| Formula | Space group | Theory | Result |
|---|---|---|---|
| monoclinic caesium hexachloroniobate(V) (CsNbCl6) | C2/c | HSEsol | net magnetic moment μ 0.00 μB per atom |
| orthorhombic K2Cu2Te5 | Cmcm | r2SCAN+rVV10 | net magnetic moment μ 0.00 μB per atom |
| Y7Ir2Se2 | Imm2 | r2SCAN+rVV10 | average volume per atom 24.8 Å^3/atom |
| K4BaO3 | Imm2 | hybrid DFT (HSE06) | E_form -1.35 eV atom⁻¹ |